Computed values

Q: What does PBEsol give for Sr<sub>4</sub>Zn<sub>3</sub>HgAs<sub>4</sub> (P1)?
A: The lowest zone-center optical phonon frequency (negative if imaginary) is 41.62 cm-1.

Q: What does PBEsol give for Cd3Al3Bi3SeS2 (Cm) (on the lattice of Cd3Ga3Bi3SeS2)?
A: The lowest zone-center optical phonon frequency (negative if imaginary) is 36.64 cm-1.

Q: What does PET-OMat-S (machine-learned potential) give for SnGe<sub>2</sub>SiS<sub>8</sub> (P-4)?
A: The lowest zone-center optical phonon frequency (negative if imaginary) is 49.64 cm-1, the mean phonon thermal conductivity κ<sub>ph</sub> at a temperature of 300 K is 3.475 W/m·K, the in-plane (⊥ c) lattice thermal conductivity at 300 K is 3.437 W/m·K, the c-axis phonon thermal conductivity κ<sub>ph</sub> at T = 300 K is 3.553 W/m·K and the directionally averaged lattice thermal conductivity at 300 K without isotope scattering is 3.522 W/m·K.

Task: estimate the optPBE-vdW result for AgIn<sub>2</sub>PSe<sub>2</sub> (I-4m2).
Answer: lowest zone-center optical phonon frequency (negative if imaginary) 25.89 cm-1

Q: What does PBEsol give for Pb<sub>4</sub>SnTe<sub>5</sub> (R-3m) (-2% biaxial strain in the (0001) plane)?
A: The lowest zone-center optical phonon frequency (negative if imaginary) is 33.70 cm-1.

Q: What does PET-OMAD-S (machine-learned potential) give for InGaPAs (P3m1) (+0.8% biaxial strain in the (10-10) plane)?
A: The lowest zone-center optical phonon frequency (negative if imaginary) is 32.28 cm-1.

Q: What does vdW-DF-cx give for rhombohedral Li2RbSbBr6 (R-3, rhombohedral)?
A: The lowest zone-center optical phonon frequency (negative if imaginary) is 43.66 cm-1.

Q: What does r²SCAN give for BaY<sub>2</sub>Se<sub>3</sub> (P-3m1) (on the lattice of BaLa2Se3)?
A: The lowest zone-center optical phonon frequency (negative if imaginary) is 62.10 cm-1.

Q: What does PET-OMat-S (machine-learned potential) give for Zr2ZnN (Cmcm)?
A: The lowest zone-center optical phonon frequency (negative if imaginary) is 98.01 cm-1.

Q: What does HSE06 give for Ba<sub>2</sub>Sn<sub>3</sub>O<sub>8</sub> (C2/m) (-1.5% biaxial strain in the (001) plane)?
A: The lowest zone-center optical phonon frequency (negative if imaginary) is 94.94 cm-1.

Task: estimate the PET-OMat-S (machine-learned potential) result for ScAu<sub>4</sub> (I4/m) (+0.8% uniaxial strain along [110]).
Answer: lowest zone-center optical phonon frequency (negative if imaginary) 66.98 cm-1

Q: What does r2SCAN+D3(BJ) give for VMoNbS<sub>6</sub> (Cm)?
A: The lowest zone-center optical phonon frequency (negative if imaginary) is 122.8 cm-1.

Q: What does HSEsol give for LaRu<sub>2</sub>Sb<sub>2</sub> (I4/mmm)?
A: The lowest zone-center optical phonon frequency (negative if imaginary) is 94.73 cm-1.

Task: estimate the PBEsol result for WFe<sub>2</sub>Ni (P4/mmm) (at 5 GPa).
Answer: lowest zone-center optical phonon frequency (negative if imaginary) 155.4 cm-1

Task: estimate the r²SCAN result for Cd<sub>2</sub>Zn<sub>3</sub>S<sub>4</sub>Se (I-4m2) (on the lattice of Mg2Zn3S4Se).
Answer: lowest zone-center optical phonon frequency (negative if imaginary) 26.83 cm-1, direction-averaged optical dielectric constant 5.719 and direction-averaged n(0) 2.392

Task: estimate the r²SCAN result for BaCdW<sub>2</sub>O<sub>8</sub> (I-4m2).
Answer: lowest zone-center optical phonon frequency (negative if imaginary) -115.7 cm-1

Q: What does PBEsol give for zinc-blende CoN (-4.5% uniaxial strain along [110])?
A: The lowest zone-center optical phonon frequency (negative if imaginary) is 624.4 cm-1.

Task: estimate the PBEsol result for IrNiSi (P42/mmc).
Answer: lowest zone-center optical phonon frequency (negative if imaginary) 128.9 cm-1, phonon-limited in-plane resistivity ρ<sub>ab</sub> at 300 K 5.615 μΩ cm, e-ph resistivity at 300 K (I ∥ c) 8.268 μΩ cm, total EPC strength λ 0.201 and electron mean free path at 300 K 17.66 nm

Q: What does N12 give for LaAuO<sub>2</sub> (R-3m) (+1.5% biaxial strain in the (0001) plane)?
A: The lowest zone-center optical phonon frequency (negative if imaginary) is 82.22 cm-1.

Q: What does r²SCAN give for ordered In<sub>0.4</sub>Ga<sub>0.6</sub>P (I-4m2)?
A: The lowest zone-center optical phonon frequency (negative if imaginary) is 60.36 cm-1, the mean phonon thermal conductivity κ<sub>ph</sub> at a temperature of 300 K is 46.28 W/m·K, the in-plane (⊥ c) lattice thermal conductivity at 300 K is 53.11 W/m·K and the directionally averaged lattice thermal conductivity at 300 K without isotope scattering is 47.94 W/m·K.

Q: What does HSE06 give for WO<sub>2</sub> (Fm-3m) (+0.5% biaxial strain in the (001) plane)?
A: The lowest zone-center optical phonon frequency (negative if imaginary) is -193.7 cm-1.

Q: What does PET-OMAD-S (machine-learned potential) give for RbNa<sub>2</sub>Sc<sub>3</sub>S<sub>6</sub> (Cm)?
A: The lowest zone-center optical phonon frequency (negative if imaginary) is 90.02 cm-1.

Task: estimate the r²SCAN result for Mg3SSe2 (Immm).
Answer: lowest zone-center optical phonon frequency (negative if imaginary) 111.6 cm-1, mean phonon thermal conductivity κ<sub>ph</sub> at a temperature of 300 K 6.131 W/m·K and directionally averaged lattice thermal conductivity at 300 K without isotope scattering 6.248 W/m·K

Q: What does r2SCAN+D3(BJ) give for CaZrO<sub>3</sub> (R-3c) (on the lattice of SrZrO3)?
A: The lowest zone-center optical phonon frequency (negative if imaginary) is -128.1 cm-1, the direction-averaged optical dielectric constant is 4.245, the direction-averaged n(0) is 2.060 and the double refraction (n<sub>e</sub> − n<sub>o</sub>) is -0.046.
Experiment gives unstrained CaZrO3 (orthorhombic perovskite, Pnma) a refractive index of 2.06 (at 589 nm, greatest principal value).